monoclinic MnAu3Al (space group P21/m) by HSE06 -> unit-cell volume 166.7 Å³, number of atoms in the cell 10
orthorhombic Ta4NbWC2N4 (space group Imm2) by PET-OMAD-S (machine-learned potential) -> unit cell volume (24 atoms) 272.6 Å³
Sr3Zr4N7 (space group P21/m) by r²SCAN -> cell volume (28 atoms) 399.3 Å³
trigonal Cd2ZnSe2Te (space group P3m1) by PBEsol -> unit cell volume 168.7 Å³, number of formula units Z 1, volume per atom 28.12 Å³
Nd(SH)2Cl (space group P21/m) by r²SCAN -> unit cell volume (Z = 2) 226.1 Å³, volume per atom 18.84 Å³
Ruddlesden–Popper Sr3Ti2O7 by HSE06 -> cell volume V (24 atoms) 308.3 Å³
trigonal Rb3CaY3Te7 (space group P3m1) by BEEF-vdW -> volume of the unit cell (Z = 1) 537.7 Å³
tetragonal Cu3Hg2Ga3Si4Te16 (space group P-4) by HSE06 -> unit-cell volume (Z = 1) 870.2 Å³
orthorhombic In2AuSb3 (space group Imm2) by PBE -> conventional cell volume 416.8 Å³, number of atoms in the cell 12, volume per atom 34.73 Å³
orthorhombic ZnSnP2 (space group Aem2) by r²SCAN -> cell volume (Z = 8) 724.4 Å³
cubic NiGe (space group P213) by SevenNet-0 (machine-learned potential) -> volume of the unit cell 104.1 Å³, number of atoms in the cell 8
cubic TiTaMo2 (space group F-43m) by r²SCAN -> unit-cell volume (Z = 4) 260.2 Å³
monoclinic Pb2ZrO5 (space group P21/c) by r²SCAN+rVV10 -> volume of the conventional unit cell 455.7 Å³, number of formula units Z 4
rhombohedral ordered Cs0.5Li0.5Pb (space group R-3m) by r²SCAN -> cell volume (hexagonal axes, 12 atoms) 449.3 Å³
hexagonal In2Bi (space group P6/mmm) by r²SCAN -> cell volume V (Z = 1) 86.94 Å³
TiMn2 (space group P63/mmc) by r²SCAN -> volume of the unit cell (Z = 4) 170.2 Å³